Simulation summary

Compound  Symmetry  Case  Functional  Remark  Result
Cr7TiO12  P1  -  r²SCAN+U  -  V_zz(Ti) 6.36 ×10²¹ V/m²; asymmetry parameter of the electric field gradient at Ti 0.09; abs(C_Q) for Ti 38.0 MHz; highest NQR transition frequency for Ti 8.13 MHz
Y3Mg3PtCuGa  P-6, hexagonal  -  r2SCAN  -  spectral width of the indefinite-permittivity range 0.00 eV; ⟨ε_2^inter⟩ (800–2500 nm) 35
CaSnCl4  C2/m, monoclinic  -  HSE06+BSE  -  lowest direct exciton binding energy 0.637 eV; energy of the lowest optically active exciton 3.323 eV; RI at 589 nm (incl. excitons) 2.159
TlC3H2Se  P-1, triclinic  -  r2SCAN  -  effective mass of electrons 0.68 mₑ
Hf3Se  Cmcm  on the lattice of Ti3Se  SevenNet-0 (machine-learned potential)  doubtful: it relaxed to a cell whose proportions differ from the given one's by over 8%  softest optical mode frequency at q = 0 (negative if unstable) 49.66 cm-1
Zn2BiSb3  P4_1, tetragonal  -  r²SCAN+rVV10  -  volume per atom 31.5 A^3/atom
CuTaO3  C2/m, monoclinic  hole-type charge carriers  r²SCAN + SOC  The undoped crystal's own electrons and holes change the coefficient by 10 μV/K or more up to 10¹⁸ per cm³ at 900 K, and the second set's often at heavier doping and lower temperature too. Those values hang on the gap, and on giving electrons and holes the same relaxation time. r2SCAN usually makes a gap too narrow. HSE06 gives these bands a gap of 2.84 eV; The holes are so heavy that they may hop rather than move in bands, which the calculation assumes  Seebeck coefficient S at T = 300 K and doping concentration 1e+18 cm⁻³ 799 μV K⁻¹; Seebeck coefficient S at T = 300 K and doping concentration 1e+19 cm⁻³ 601 μV K⁻¹; Seebeck coefficient S at T = 300 K and doping concentration 1e+20 cm⁻³ 402 μV K⁻¹; Seebeck coefficient S at T = 300 K and doping concentration 1e+21 cm⁻³ 203 μV K⁻¹
Ba2USe2S2  I4/mmm, tetragonal  -  r²SCAN+rVV10  -  spectral width of the indefinite-permittivity range 0.30 eV; ⟨ε_2^inter⟩ (800–2500 nm) 0.72
C12H12Cu2N8  P21/c  -  r²SCAN+rVV10  -  electron effective mass along a direction 6° from [100] 19 mₑ; electron effective mass along b 36 mₑ
LaBiO4  I41/a  electrons  r²SCAN + SOC  -  Seebeck coefficient S at T = 900 K and doping concentration 1e+18 cm⁻³ -556 μV K⁻¹; Seebeck coefficient S at T = 900 K and doping concentration 1e+19 cm⁻³ -359 μV K⁻¹; Seebeck coefficient S at T = 900 K and doping concentration 1e+20 cm⁻³ -177 μV K⁻¹; Seebeck coefficient S at T = 900 K and doping concentration 1e+21 cm⁻³ -63 μV K⁻¹
wurtzite GaN  P63mc  Be on Ga's site next to a vacancy of Ga  HSE06  Be_Ga–v_Ga(-4) may not be converged; Be_Ga–v_Ga can rearrange into a lower defect; shallow levels aren't counted  q_min (most negative stable charge) -4 e
NbMnRh6  P4/mmm, tetragonal  -  r2SCAN  -  plasma energy ħω_p 4.29 eV; rms electron group velocity at E_F 3.66 ×10⁵ m/s; product of electrical resistivity ρ and carrier mean free path λ 10.7 ×10⁻¹⁶ Ω m²; plasma frequency along the direction where it is lowest 4.23 eV; max. plasma freq. 4.40 eV; ρ_0λ along the best axis 9.59 ×10⁻¹⁶ Ω m²
Sr3Mg2Cu2As4  P-3m1, trigonal  Li dopant on a Sr site, 2c position, (x, y, z) = (0, 0, 0.27), growth chemical potentials minimizing the defect's E_form  r²SCAN with HSE06 band edges  -  formation energy E_f of the defect with charge 0 for a Fermi level at the top of the valence band 0.67 eV; formation energy E_f of the defect with charge -1 for a Fermi level at the top of the valence band 0.68 eV
Hf5Ru4Zn  P4/mmm, tetragonal  -  r2SCAN  metallic, and in good metals electrons carry most of the heat  bulk-to-shear modulus ratio 1.89; v_l 4.89 km s⁻¹; sound velocity v_T (shear mode) 2.73 km s⁻¹; average acoustic velocity 3.04 km s⁻¹; T_Debye 351 K; minimum lattice thermal conductivity κ_min 0.87 W/m-K
InGaS3  R3m, rhombohedral  -  BEEF-vdW  -  ΔE_f -0.55 eV/atom
Ta3V8Al  R3m, rhombohedral  -  r2SCAN  -  ⟨ε_2^inter⟩ (800–2500 nm) 49
Sr2CdO3  Immm, orthorhombic  -  HSE06  -  lattice parameter along the a axis 3.539 angstrom; lattice parameter b 5.063 angstrom; c-axis lattice parameter 10.54 angstrom; mass density 5.902 g/cm3; mean nearest-neighbour (NN) spacing 2.447 angstrom
Al2AmSe4  Cccm, orthorhombic  -  r²SCAN+rVV10  -  electron effective mass along b 0.45 mₑ; electron effective mass along [100] 0.45 mₑ; effective electron mass in the c direction 1.5 mₑ
Zr3O  P6_322, hexagonal  -  r2SCAN  -  plasma energy ħω_p along a 1.9 eV; c-axis plasma frequency 3.3 eV
Ba2UF8  I4/mmm  -  r²SCAN+U  -  energy above the hull (EAH) 48 meV per atom; mass density 4.96 g/cm3
FrCr5Se8  C2/m, monoclinic  -  r²SCAN shifted to the HSE06 gap  -  RI at 589 nm (8° from the c axis) 2.93; index of refraction along b at a wavelength of 589 nm 3.30; refractive index (589 nm, nearly ⊥ bc plane) 3.51
MgHg2S3  Cmc2_1, orthorhombic  S self-interstitial, Δμ at the growth limit of lowest defect ΔH_f  r²SCAN+rVV10 with HSE06 band edges  further charges may be stable  formation energy E_f of the defect with charge -2 for a Fermi level at the top of the valence band 5.36 eV
kukharenkoite-(La) (Ba2La(CO3)3F)  -  (100)-oriented surface, outermost layer 2 O, subsurface O  r2SCAN  -  E_SS − E_V (filled surface states) 0.16 eV; azimuthally averaged tensile surface stress 1.0 N/m
Hf6IrBi2  P-62m, hexagonal  -  r2SCAN  -  Hf-5d N(E_F) per eV per Hf atom 0.63; Ir-5d N(E_F) per eV per Ir atom 0.31; Bi-6s N(E_F) per eV per Bi atom 0.005; Bi-6p N(E_F) per eV per Bi atom 0.043
Ca3Al2Sn4  C2/m, monoclinic  -  r2SCAN  -  unscreened intraband plasma energy 1.65 eV; smallest principal value of unscreened ħω_p 0.78 eV; energy of the lowest plasmon mode 12.72 eV; total solar absorptance of an opaque surface 47 %; luminous transmittance T_lum for a 10 nm thin film 19 %; spectral width of the indefinite-permittivity range 0.00 eV
C6H8AgBrN2  P2_1/c, monoclinic  -  r²SCAN + SOC  -  r2SCAN gap with SOC 2.69 eV
Y6NiSi2S14  P3, trigonal  -  r2SCAN  -  V_zz(Ni) 0.79 ×10²¹ V/m²; asymmetry parameter of the electric field gradient at Ni 0.00; abs(C_Q) for Ni 3.11 MHz; highest NQR transition frequency for Ni 1.56 MHz
BaAs2  P21/c  -  r²SCAN+rVV10  -  closest As–As contact distance 2.41 angstrom; nearest-neighbour Ba–As distance 3.25 angstrom
Nb5V  C2/m, monoclinic  -  r2SCAN  -  V_zz(V) -0.57 ×10²¹ V/m²; asymmetry parameter of the electric field gradient at V 0.63; abs(C_Q) for V 0.719 MHz; highest NQR transition frequency for V 0.148 MHz
InAs  -  Br dopant on an As site, Δμ at the growth limit of lowest defect ΔH_f  r²SCAN+rVV10 with HSE06 band edges  -  defect formation energy E^f for a mid-gap Fermi level 0.42 eV
Rb2NaAl6F21  C2, monoclinic  O dopant on a F site, Wyckoff 4c, x = 0.03, y = 0.65, z = 0.29  r²SCAN with HSE06 band edges  By its imaginary polar vibration the perfect crystal would distort at 0 K, and these numbers are for the undistorted form  zero-phonon line (ZPL) for electron capture at q = 0 5.23 eV; lattice reorganization energy λ (e⁻ capture, initial q = 0) 2.35 eV; avg. phonon energy (e⁻ capture at q = 0) 64 meV; Huang–Rhys factor S (lower bound, electron capture, q = 0) 36.9; peak photon energy emitted if electron capture by the 0 charge state is radiative 2.89 eV
Na3Eu2(BO3)3  Amm2, orthorhombic  151Eu Mössbauer resonance  r2SCAN  -  δ(Eu) relative to EuF3 0.6 mm/s